Calculated properties

Compound  Symmetry  Method  Heat of formation [eV atom⁻¹]
SrNi<sub>2</sub>Ga<sub>3</sub>  P6/mmm  r2SCAN  -0.4
Ca2SiN2  Cmce  r2SCAN  -1.2
Ca<sub>2</sub>Ag<sub>4</sub>InGa<sub>3</sub>  P-4m2  r2SCAN  -0.3
Mo<sub>6</sub>AlGe  Pm-3  vdW-DF-cx  -0.2
LiRuGa<sub>2</sub>  Fm-3m  SG4  -0.3
Bi2Ga4O9  Pbam  vdW-DF-cx  -1.7
Tl<sub>2</sub>RaGeTe<sub>4</sub>  P2<sub>1</sub>/c  r2SCAN  -0.7
KLiTlP  R3m  LDA  -0.4
Pa<sub>3</sub>P<sub>4</sub>  I-43d  r2SCAN  -1.4
ZrNbO<sub>4</sub>  R-3m  LDA  -3.4
NaIrCdH6  F-43m  r2SCAN  -0.3
Sn4ReCr3W4  Amm2, #38  PET-OMat-S (machine-learned potential)  0.1